First-principles data

| Compound | Space group | Case | Theory | Electron mobility μe along the most favorable axis, from full electron–phonon matrix elements [cm² V⁻¹ s⁻¹] | Electron mobility perpendicular to the c axis in a tetragonal, trigonal or hexagonal crystal [cm² V⁻¹ s⁻¹] | Electron mobility along [001] (tetragonal) or [0001] (trigonal or hexagonal) [cm² V⁻¹ s⁻¹] | Electron weighted mobility μw (mobility × DOS mass^(3/2)) [cm² V⁻¹ s⁻¹] | Electron transport lifetime τtr [fs] | Magnitude of the Seebeck coefficient at an electron concentration of 10¹⁸ cm⁻³ in that model [μV/K] |
|---|---|---|---|---|---|---|---|---|---|
| In₂GaAlP₄ | I4̄2m | carriers: electrons | PBEsol, with HSE06's band energies | 1500 | 1500 | 960 | 120 | 150 | 250 |